delafossite silver aluminate (AgAlO2) (#166) (at a pressure of 12 GPa) was studied in GGA-PBEsol, where its lowest optical phonon frequency at Γ (imaginary shown as negative) equals 90.92 1/cm, its in-plane (⊥ c) coefficient of linear thermal expansion at room temperature equals 6.795 ppm/K, its C_p at room temperature equals 70.60 J/(mol K) and its S(298.15 K) equals 65.56 J/(mol K).
Within GGA-PBEsol, Sc2NbB6 (P6/mmm) is found to have a lowest optical phonon frequency at Γ (imaginary shown as negative) of 277.9 1/cm, a mean linear expansion coefficient α at room temperature of 5.126 ppm/K, a mean Gruneisen parameter ⟨γ⟩ (300 K) of 1.329, a C_p at room temperature of 140.22 J/(mol K) and a S(298.15 K) of 94.59 J/(mol K).
Within PET-OMAD-S (machine-learned potential), In2PdLi (#225) is found to have a lowest optical phonon frequency at Γ (imaginary shown as negative) of 122.4 1/cm, a mean linear expansion coefficient α at room temperature of 20.25 ppm/K, a mean Gruneisen parameter ⟨γ⟩ (300 K) of 2.103, a C_p at room temperature of 97.44 J/(mol K) and a S(298.15 K) of 151.76 J/(mol K).
Within r²SCAN, Al2YScN4 (#10) is found to have a lowest optical phonon frequency at Γ (imaginary shown as negative) of 118.4 1/cm, a mean linear expansion coefficient α at room temperature of 8.984 ppm/K, a mean Gruneisen parameter ⟨γ⟩ (300 K) of 2.042, a C_p at room temperature of 150.32 J/(mol K) and a S(298.15 K) of 123.44 J/(mol K).
Within r²SCAN, ordered MgS0.25Se0.5Te0.25 (#115) is found to have a lowest optical phonon frequency at Γ (imaginary shown as negative) of 54.39 1/cm, a mean linear expansion coefficient α at room temperature of 5.929 ppm/K, a mean Gruneisen parameter ⟨γ⟩ (300 K) of 0.618, a C_p at room temperature of 45.80 J/(mol K) and a S(298.15 K) of 63.38 J/(mol K).
Within PET-OMAD-S (machine-learned potential), ordered GaAs0.5Sb0.5 (#25) is found to have a lowest optical phonon frequency at Γ (imaginary shown as negative) of 43.47 1/cm, a mean linear expansion coefficient α at room temperature of 6.462 ppm/K, a mean Gruneisen parameter ⟨γ⟩ (300 K) of 0.687, a C_p at room temperature of 47.40 J/(mol K) and a S(298.15 K) of 73.96 J/(mol K).
AlCuBeSe3 (#8) was studied in GGA-PBEsol, where its lowest optical phonon frequency at Γ (imaginary shown as negative) equals 68.48 1/cm, its mean linear expansion coefficient α at room temperature equals 6.799 ppm/K, its mean Gruneisen parameter ⟨γ⟩ (300 K) equals 0.825, its C_p at room temperature equals 132.66 J/(mol K) and its S(298.15 K) equals 179.22 J/(mol K).
Within GGA-PBEsol, ordered InP0.6As0.4 (#44) is found to have a lowest optical phonon frequency at Γ (imaginary shown as negative) of 45.48 1/cm, a mean linear expansion coefficient α at room temperature of 4.174 ppm/K, a mean Gruneisen parameter ⟨γ⟩ (300 K) of 0.536, a C_p at room temperature of 46.30 J/(mol K) and a S(298.15 K) of 70.76 J/(mol K).
Within r²SCAN, CuScSe2 (#12) is found to have a lowest optical phonon frequency at Γ (imaginary shown as negative) of 78.09 1/cm, a mean linear expansion coefficient α at room temperature of 14.18 ppm/K, a mean Gruneisen parameter ⟨γ⟩ (300 K) of 1.377, a C_p at room temperature of 96.48 J/(mol K) and a S(298.15 K) of 141.64 J/(mol K).
delta′-NbN (P63/mmc) (at 10 GPa) was studied in GGA-PBEsol, where its lowest optical phonon frequency at Γ (imaginary shown as negative) equals 188.3 1/cm, its mean linear expansion coefficient α at room temperature equals 4.017 ppm/K, its in-plane (⊥ c) coefficient of linear thermal expansion at room temperature equals 5.346 ppm/K, its linear thermal expansion coefficient parallel to the c axis at room temperature equals 1.357 ppm/K, its mean Gruneisen parameter ⟨γ⟩ (300 K) equals 1.578 and its C_p at room temperature equals 36.12 J/(mol K). Experimentally, NbN (fcc, Fm-3m) at ambient pressure has a linear thermal expansion coefficient of 10.1 10⁻⁶/K. Experimentally, NbN (phase not stated) at ambient pressure has a linear thermal expansion coefficient of 10.1 10⁻⁶/K (293 to 543 K) and a heat capacity of 10.3 cal/(mol K) (298 K).
Within r²SCAN, In2S2Te (#109) is found to have a lowest optical phonon frequency at Γ (imaginary shown as negative) of 34.67 1/cm, a mean linear expansion coefficient α at room temperature of 8.045 ppm/K, a mean Gruneisen parameter ⟨γ⟩ (300 K) of 0.378, a C_p at room temperature of 116.70 J/(mol K) and a S(298.15 K) of 195.30 J/(mol K).
Within GGA-PBEsol, InAl2SbAs2 (P3m1) is found to have a lowest optical phonon frequency at Γ (imaginary shown as negative) of 43.85 1/cm, a mean linear expansion coefficient α at room temperature of 4.077 ppm/K, an in-plane (⊥ c) coefficient of linear thermal expansion at room temperature of 4.147 ppm/K, a linear thermal expansion coefficient parallel to the c axis at room temperature of 3.937 ppm/K, a mean Gruneisen parameter ⟨γ⟩ (300 K) of 0.507 and a C_p at room temperature of 137.94 J/(mol K).